crystal  symmetry  functional  result
SrCa3O4  Pm-3m  the RPA on formation and cohesion (on r2SCAN's orbitals)  RPA cohesive energy 5.15 eV/atom; RPA formation energy -3.15 eV/atom
ZrSiO4 (zirconium silicate)  I41/amd  the RPA on formation and cohesion (on r2SCAN's orbitals)  RPA cohesive energy 6.78 eV/atom